First-principles data

Task: estimate the r2SCAN result for RhSiSnY₂ (No. 12).
Answer: elastic constant (C11) 168 GPa, elastic constant (C12) 69.2 GPa, elastic constant (C13) 41.3 GPa, elastic constant (C22) 169 GPa, elastic constant (C23) 62.7 GPa and elastic constant (C33) 167 GPa

Q: What does r2SCAN+U give for CaGa₂MoO₆ (No. 15)?
A: The elastic constant (C44) is 75.8 GPa, the elastic constant (C55) is 63.9 GPa, the elastic constant (C66) is 27.2 GPa, the elastic constant (C15) is -2.1 GPa, the elastic constant (C25) is 2.6 GPa and the elastic constant (C35) is 0.6 GPa.

Q: What does r2SCAN+rVV10 give for C₇H₁₁NO₃S (No. 9)?
A: The elastic constant (C44) is 4.9 GPa, the elastic constant (C55) is 3.9 GPa, the elastic constant (C66) is 12.8 GPa, the elastic constant (C15) is -0.2 GPa, the elastic constant (C25) is 0.6 GPa and the elastic constant (C35) is -1.8 GPa.

Task: estimate the r2SCAN+U result for CrO₄Sb (No. 119).
Answer: elastic constant (C11) 420 GPa, elastic constant (C12) 52.1 GPa, elastic constant (C13) 87.1 GPa, elastic constant (C33) 237 GPa, elastic constant (C44) 54.2 GPa and elastic constant (C66) 53.9 GPa

Q: What does r2SCAN give for Ba₇CaSr₄ (No. 12)?
A: The elastic constant (C11) is 23.4 GPa, the elastic constant (C12) is 3.9 GPa, the elastic constant (C13) is 3.5 GPa, the elastic constant (C22) is 23.0 GPa, the elastic constant (C23) is 1.5 GPa and the elastic constant (C33) is 25.1 GPa.

Q: What does r2SCAN give for Mn₂PdTi₃ (No. 123)?
A: The elastic constant (C11) is 348 GPa, the elastic constant (C12) is 104 GPa, the elastic constant (C13) is 111 GPa, the elastic constant (C33) is 325 GPa, the elastic constant (C44) is 52.1 GPa and the elastic constant (C66) is 73.9 GPa.

Q: What does r2SCAN+rVV10 give for ZrTe5 (Cmcm)?
A: The elastic constant (C44) is 1.6 GPa, the elastic constant (C55) is 34.5 GPa and the elastic constant (C66) is 6.3 GPa.

Q: What does r2SCAN+rVV10 give for Ag₂HfRb₂Te₄ (No. 21)?
A: The elastic constant (C11) is 43.1 GPa, the elastic constant (C12) is 14.9 GPa, the elastic constant (C13) is 12.7 GPa, the elastic constant (C22) is 35.9 GPa, the elastic constant (C23) is 14.9 GPa and the elastic constant (C33) is 44.1 GPa.

Q: What does r2SCAN+U give for Mg2FeNb2O8 (C2/c)?
A: The elastic constant (C46) is -0.1 GPa.

Task: estimate the r2SCAN+U result for CoLa₅O₁₆Re₃ (No. 2).
Answer: elastic constant (C45) 5.1 GPa, elastic constant (C46) 3.3 GPa and elastic constant (C56) 5.0 GPa

Q: What does r2SCAN+rVV10 give for CaLa₂Sb₂ (No. 127)?
A: The elastic constant (C11) is 93.4 GPa, the elastic constant (C12) is 26.7 GPa, the elastic constant (C13) is 36.4 GPa, the elastic constant (C33) is 105 GPa, the elastic constant (C44) is 39.4 GPa and the elastic constant (C66) is 35.4 GPa.

Q: What does r2SCAN give for Cu₄NiSc (No. 216)?
A: The elastic constant (C11) is 213 GPa, the elastic constant (C12) is 110 GPa and the elastic constant (C44) is 52.8 GPa.

Task: estimate the r2SCAN result for AlErGe (No. 63).
Answer: elastic constant (C44) 56.2 GPa, elastic constant (C55) 48.8 GPa and elastic constant (C66) 87.3 GPa

Q: What does r2SCAN give for C₃CrMoY₂ (No. 8)?
A: The elastic constant (C11) is 281 GPa, the elastic constant (C12) is 102 GPa, the elastic constant (C13) is 107 GPa, the elastic constant (C22) is 211 GPa, the elastic constant (C23) is 91.8 GPa and the elastic constant (C33) is 280 GPa.

Task: estimate the r2SCAN result for AgAlCaF₆ (No. 163).
Answer: elastic constant (C11) 132 GPa, elastic constant (C12) 83.2 GPa, elastic constant (C13) 55.1 GPa, elastic constant (C33) 68.4 GPa, elastic constant (C44) 42.2 GPa and elastic constant (C15) 4.5 GPa

Q: What does r2SCAN give for Ir₄Mg (No. 87)?
A: The elastic constant (C16) is -29.3 GPa.

Task: estimate the r2SCAN+rVV10 result for Br₄GaLi (No. 14).
Answer: elastic constant (C46) -0.1 GPa

Task: estimate the r2SCAN+rVV10 result for C₁₀H₈CdN₆Se₂ (No. 14).
Answer: elastic constant (C11) 20.7 GPa, elastic constant (C12) 5.0 GPa, elastic constant (C13) 9.6 GPa, elastic constant (C22) 35.8 GPa, elastic constant (C23) 10.0 GPa and elastic constant (C33) 21.0 GPa

Task: estimate the r2SCAN result for Bi₂CaO₈Sn (No. 65).
Answer: elastic constant (C44) 45.0 GPa, elastic constant (C55) 86.9 GPa and elastic constant (C66) 24.0 GPa

Q: What does r2SCAN give for SrZnZr2N4 (Cmcm)?
A: The elastic constant (C11) is 375 GPa, the elastic constant (C12) is 76.1 GPa, the elastic constant (C13) is 78.0 GPa, the elastic constant (C22) is 336 GPa, the elastic constant (C23) is 85.9 GPa and the elastic constant (C33) is 309 GPa.

Q: What does r2SCAN give for GeS₂Sc₃ (No. 71)?
A: The elastic constant (C11) is 173 GPa, the elastic constant (C12) is 33.9 GPa, the elastic constant (C13) is 71.9 GPa, the elastic constant (C22) is 226 GPa, the elastic constant (C23) is 31.5 GPa and the elastic constant (C33) is 173 GPa.

Q: What does r2SCAN give for O₆RhSbSn (No. 102)?
A: The elastic constant (C11) is 268 GPa, the elastic constant (C12) is 203 GPa, the elastic constant (C13) is 153 GPa, the elastic constant (C33) is 489 GPa, the elastic constant (C44) is 101 GPa and the elastic constant (C66) is 218 GPa.

Q: What does r2SCAN+rVV10 give for K2CeSc2Se6 (C2/m)?
A: The elastic constant (C46) is 6.8 GPa.

Q: What does r2SCAN give for La₂Si₄Zr₃ (No. 14)?
A: The elastic constant (C46) is -0.7 GPa.